KIn(CO3)2 [R-3, #148] was studied in r2SCAN meta-GGA, where its isochoric heat capacity (50 K) equals 36 J/(mol K), its isochoric heat capacity (100 K) equals 83 J/(mol K), its isochoric heat capacity (200 K) equals 131 J/(mol K), its isochoric heat capacity (298 K) equals 159 J/(mol K), its isochoric heat capacity (600 K) equals 207 J/(mol K) and its isochoric heat capacity (1000 K) equals 231 J/(mol K).
tin tungsten oxide (Sn3WO6) [C2/c, #15] was studied in r²SCAN+rVV10, where its isochoric heat capacity (50 K) equals 55 J/(mol K), its isochoric heat capacity (100 K) equals 106 J/(mol K), its isochoric heat capacity (200 K) equals 169 J/(mol K), its isochoric heat capacity (298 K) equals 201 J/(mol K), its isochoric heat capacity (600 K) equals 234 J/(mol K) and its isochoric heat capacity (1000 K) equals 243 J/(mol K).
Within r2SCAN meta-GGA, lithium europium oxide (LiEuO2) [Pnma, #62] is found to have an isochoric heat capacity (50 K) of 13.6 J/(mol K), an isochoric heat capacity (100 K) of 35.6 J/(mol K), an isochoric heat capacity (200 K) of 67.2 J/(mol K), an isochoric heat capacity (298 K) of 82.0 J/(mol K), an isochoric heat capacity (600 K) of 94.4 J/(mol K) and an isochoric heat capacity (1000 K) of 98.0 J/(mol K).
bismuth manganese vanadium oxide (BiMnVO5) [P-1, #2] was studied in r²SCAN+U, where its isochoric heat capacity (50 K) equals 32.0 J/(mol K), its isochoric heat capacity (100 K) equals 74.4 J/(mol K), its isochoric heat capacity (200 K) equals 128.0 J/(mol K), its isochoric heat capacity (298 K) equals 154.4 J/(mol K), its isochoric heat capacity (600 K) equals 184.8 J/(mol K) and its isochoric heat capacity (1000 K) equals 193.6 J/(mol K).
Within r2SCAN meta-GGA, ABW-type LiZnPO4·H2O is found to have an isochoric heat capacity (50 K) of 28 J/(mol K), an isochoric heat capacity (100 K) of 65 J/(mol K), an isochoric heat capacity (200 K) of 119 J/(mol K), an isochoric heat capacity (298 K) of 153 J/(mol K), an isochoric heat capacity (600 K) of 201 J/(mol K) and an isochoric heat capacity (1000 K) of 221 J/(mol K).
Within r²SCAN+U, BaCe2O4 [Pnma] is found to have an isochoric heat capacity (50 K) of 39.2 J/(mol K), an isochoric heat capacity (100 K) of 86.8 J/(mol K), an isochoric heat capacity (200 K) of 136.5 J/(mol K), an isochoric heat capacity (298 K) of 154.7 J/(mol K), an isochoric heat capacity (600 K) of 169.4 J/(mol K) and an isochoric heat capacity (1000 K) of 172.9 J/(mol K).
Within r2SCAN meta-GGA, Ti5P3 [P63/mcm] is found to have an isochoric heat capacity (50 K) of 20.0 J/(mol K), an isochoric heat capacity (100 K) of 77.6 J/(mol K), an isochoric heat capacity (200 K) of 148.0 J/(mol K), an isochoric heat capacity (298 K) of 172.8 J/(mol K), an isochoric heat capacity (600 K) of 192.8 J/(mol K) and an isochoric heat capacity (1000 K) of 196.8 J/(mol K).
PdSeO3 [Pnma, #62] was studied in r2SCAN meta-GGA, where its isochoric heat capacity (50 K) equals 19.5 J/(mol K), its isochoric heat capacity (100 K) equals 44.5 J/(mol K), its isochoric heat capacity (200 K) equals 77.0 J/(mol K), its isochoric heat capacity (298 K) equals 95.0 J/(mol K), its isochoric heat capacity (600 K) equals 115.0 J/(mol K) and its isochoric heat capacity (1000 K) equals 121.0 J/(mol K).
lithium chromium vanadium oxide (Li2CrVO4) [C2/m, #12] was studied in r²SCAN+U, where its isochoric heat capacity (50 K) equals 7.2 J/(mol K), its isochoric heat capacity (100 K) equals 40.0 J/(mol K), its isochoric heat capacity (200 K) equals 110.4 J/(mol K), its isochoric heat capacity (298 K) equals 148.8 J/(mol K), its isochoric heat capacity (600 K) equals 184.8 J/(mol K) and its isochoric heat capacity (1000 K) equals 193.6 J/(mol K).
michenerite (BiPdTe) was studied in r²SCAN+rVV10, where its isochoric heat capacity (50 K) equals 36.6 J/(mol K), its isochoric heat capacity (100 K) equals 60.3 J/(mol K), its isochoric heat capacity (200 K) equals 70.8 J/(mol K), its isochoric heat capacity (298 K) equals 72.9 J/(mol K), its isochoric heat capacity (600 K) equals 74.4 J/(mol K) and its isochoric heat capacity (1000 K) equals 74.7 J/(mol K).
NaYMgWO6 [P2_1, #4] was studied in r2SCAN meta-GGA, where its isochoric heat capacity (50 K) equals 25 J/(mol K), its isochoric heat capacity (100 K) equals 76 J/(mol K), its isochoric heat capacity (200 K) equals 151 J/(mol K), its isochoric heat capacity (298 K) equals 191 J/(mol K), its isochoric heat capacity (600 K) equals 231 J/(mol K) and its isochoric heat capacity (1000 K) equals 242 J/(mol K).
Within r2SCAN meta-GGA, zirconium titanium nitride (ZrTi3N) [Pm-3m, #221] is found to have an isochoric heat capacity (50 K) of 18.0 J/(mol K), an isochoric heat capacity (100 K) of 56.5 J/(mol K), an isochoric heat capacity (200 K) of 94.0 J/(mol K), an isochoric heat capacity (298 K) of 108.0 J/(mol K), an isochoric heat capacity (600 K) of 120.0 J/(mol K) and an isochoric heat capacity (1000 K) of 123.0 J/(mol K).